| formula | symmetry | method | remark | conduction-band effective mass [m0] |
|---|---|---|---|---|
| Bi4Ti3O12 | I4/mmm | r2SCAN+D3(BJ) | doubtful: two programs disagree under rev-vdW-DF2 | 0.93 |